FeIn3O6 in Ia-3
functional: r2SCAN+U
volume of the conventional unit cell: 996.0 Å³
number of formula units Z: 8
volume per atom: 12.45 Å³

BaC6 in P6_3/mmc
functional: r2SCAN+rVV10
volume of the conventional unit cell: 170.0 Å³
number of atoms in the cell: 14
volume per atom: 12.14 Å³

Pt3Zr3Sc2 in P6_3/mcm
functional: DFT (r2SCAN)
volume of the conventional unit cell (Z = 2): 312.6 Å³

V2CN in P-6m2
functional: PET-OMat-S (machine-learned potential)
volume of the conventional unit cell (Z = 1): 41.68 Å³

GeSi4H2 in P-3m1
functional: r2SCAN+D4
volume of the conventional unit cell: 251.9 Å³
number of atoms in the cell: 14
volume per atom: 17.99 Å³

MgCs2I4 in I4/mmm
functional: HSEsol
volume of the conventional unit cell: 626.4 Å³
number of atoms in the cell: 14
volume per atom: 44.74 Å³

RuCrTlO6 in P312
functional: DFT (r2SCAN)
volume of the conventional unit cell (Z = 1): 105.0 Å³

ZrSi2 (zirconium disilicide) in P6_422
functional: MS0
volume of the conventional unit cell (9 atoms): 149.4 Å³

Sb4GaN4As in I-4m2
functional: MS0
volume of the conventional unit cell: 358.9 Å³
number of atoms in the cell: 20

CoOs2Ge in F-43m
functional: DFT (LDA)
volume of the conventional unit cell: 211.7 Å³
number of formula units Z: 4
volume per atom: 13.23 Å³

BaS (barium monosulfide) in P6_3/mmc
functional: DFT (LDA)
volume of the conventional unit cell: 122.3 Å³
number of atoms in the cell: 4

Ga5CoTi in P4/mmm
functional: CHGNet 0.3.0 (machine-learned potential)
volume of the conventional unit cell (7 atoms): 108.3 Å³